Task: estimate the r²SCAN result for a neutral rubidium monovacancy in Rb2LiTiCl6 (No. 164) (30 atoms/cell).
Answer: mean radial shift ⟨Δr⟩ of the defect's first neighbours (negative if inward) 0.048 angstrom and maximum host-atom displacement 0.065 angstrom

Q: What does r²SCAN give for a neutral arsenic monovacancy (site 3 of 5) in ordered In0.2Ga0.8As (No. 8) (30 atoms/cell)?
A: The mean radial shift ⟨Δr⟩ of the defect's first neighbours (negative if inward) is -0.196 angstrom and the maximum host-atom displacement is 0.477 angstrom.

Task: estimate the rVV10 result for a neutral As vacancy in AsP (P3m1) (36-atom cell).
Answer: mean radial shift ⟨Δr⟩ of the defect's first neighbours (negative if inward) 0.014 angstrom and maximum host-atom displacement 0.106 angstrom

Task: estimate the r²SCAN result for neutral antisite arsenic on the gallium sublattice (site 2 of 3) in Ga3P2As (No. 9) (36 atoms/cell).
Answer: mean radial shift ⟨Δr⟩ of the defect's first neighbours (negative if inward) 0.140 angstrom and maximum host-atom displacement 0.172 angstrom